Calculated properties

| Compound | Symmetry | Method | Remark | Result |
|---|---|---|---|---|
| rhombohedral ordered Ga<sub>0.6</sub>Al<sub>0.4</sub>As | R3m, no. 160 | DFT (r2SCAN) | - | cell volume V (hexagonal axes) 684.3 Å³; number of atoms in the cell 30 |
| rhombohedral LaYCO | R3m, no. 160 | DFT-PBE | - | cell volume V (hexagonal axes, 12 atoms) 208.9 Å³ |
| tetragonal Nb<sub>2</sub>Au | I4/mmm, no. 139 | DFT (r2SCAN) | - | cell volume V 107.6 Å³; number of formula units Z 2 |
| rhombohedral LiO<sub>2</sub> | R-3m, no. 166 | DFT (r2SCAN) | - | cell volume V (hexagonal axes) 81.27 Å³; number of formula units Z 3 |
| tetragonal SrTiO<sub>3</sub> | P4mm, no. 99 | DFT-PBEsol | - | cell volume V (Z = 1) 59.31 Å³ |
| cubic PuAl<sub>3</sub> | Pm-3m, no. 221 | mBEEF | - | cell volume V 73.46 Å³; number of atoms in the cell 4 |
| Y4PtGa12 | Im-3m | DFT (r2SCAN) | - | cell volume V (Z = 2) 630.0 Å³ |
| trigonal Cd<sub>4</sub>Hg<sub>2</sub>SSe<sub>5</sub> | P3m1, no. 156 | PET-OMAD-S (machine-learned potential) | - | cell volume V (Z = 1) 333.3 Å³ |
| trigonal AgLi<sub>2</sub>LaBi<sub>2</sub> | P-3m1, no. 164 | DFT-PBEsol | - | cell volume V 140.2 Å³; number of formula units Z 1 |
| CaCrAs | P4/nmm | DFT (r2SCAN) | - | cell volume V 125.4 Å³; number of atoms in the cell 6 |
| orthorhombic TaVAl | Imma, no. 74 | MACE-MPA-0 (machine-learned potential) | - | cell volume V (12 atoms) 188.1 Å³ |
| delta-HfN | - | PET-OMat-S (machine-learned potential) | - | cell volume V 93.18 Å³; number of atoms in the cell 8 |
| cubic ordered CdTe<sub>0.25</sub>Se<sub>0.75</sub> | P-43m, no. 215 | DFT-PBEsol | - | cell volume V 237.4 Å³; number of atoms in the cell 8 |
| 2H-Au | - | EAM (force field) | - | cell volume V (2 atoms) 33.64 Å³ |
| rhombohedral TlYTe<sub>2</sub> | R-3m, no. 166 | DFT (LDA) | - | cell volume V (hexagonal axes, 12 atoms) 382.1 Å³ |
| orthorhombic Li<sub>2</sub>BiO<sub>2</sub>I | Amm2, no. 38 | r2SCAN+rVV10 | - | cell volume V 213.0 Å³; number of atoms in the cell 12 |
| W2Cu5Pt7Ni2 | I-42m | MACE-MPA-0 (machine-learned potential) | - | cell volume V 445.9 Å³; number of atoms in the cell 32 |
| LaGa6Al | P4/mmm | DFT (r2SCAN) | - | cell volume V (8 atoms) 159.5 Å³ |
| Ba2LuO3F | P4/nmm | HSEsol | - | cell volume V (Z = 2) 249.5 Å³; volume per atom 17.82 Å³ |
| MoO3 | Ama2 | PBE+D3(BJ) | - | cell volume V 248.5 Å³; number of atoms in the cell 16 |
| monoclinic Zr<sub>2</sub>AsPTeSe | Cm, no. 8 | MS-B86bl | - | cell volume V (12 atoms) 252.3 Å³; volume per atom 21.03 Å³ |
| Ti2Pt2SnSi | R3m | revTPSS | - | cell volume V (hexagonal axes, 18 atoms) 325.2 Å³ |
| monoclinic TiWAl<sub>6</sub> | C2/m, no. 12 | MACE-MPA-0 (machine-learned potential) | - | cell volume V (Z = 2) 238.3 Å³; volume per atom 14.89 Å³ |
| Ag2Mg2TeO6 | C2/m | DFT (r2SCAN) | - | cell volume V 303.6 Å³; number of atoms in the cell 22 |
| tetragonal MoWO<sub>6</sub> | P4/n, no. 85 | hybrid DFT (HSE06) | - | cell volume V 220.3 Å³; number of formula units Z 2; volume per atom 13.77 Å³ |
| orthorhombic Y<sub>2</sub>ZnAs<sub>2</sub>Se | Pnma, no. 62 | r2SCAN+rVV10 | - | cell volume V 538.1 Å³; number of atoms in the cell 24 |
| TaSiP | P4/nmm | DFT-PBEsol | - | cell volume V (Z = 2) 88.87 Å³ |
| rhombohedral In<sub>2</sub>Al<sub>3</sub>NP<sub>4</sub> | R3m, no. 160 | DFT (r2SCAN) | - | cell volume V (hexagonal axes) 609.3 Å³; number of atoms in the cell 30; volume per atom 20.31 Å³ |
| trigonal Zr<sub>3</sub>SSe<sub>5</sub> | P3m1, no. 156 | GFN1-xTB (tight binding) | doubtful: it relaxed to a cell whose proportions differ from the given one's by over 8% | cell volume V 215.3 Å³; number of atoms in the cell 9 |
| Na2Cd2OTe2 | C2/m | DFT (r2SCAN) | - | cell volume V (14 atoms) 358.1 Å³; volume per atom 25.58 Å³ |
| orthorhombic ordered SnTe<sub>0.5</sub>Se<sub>0.5</sub> | Pmc2<sub>1</sub>, no. 26 | rVV10 | - | cell volume V (8 atoms) 253.3 Å³ |
| tetragonal ZrPdCuIn | P4<sub>2</sub>/mmc, no. 131 | DFT-PBEsol | - | cell volume V 134.2 Å³; number of formula units Z 2 |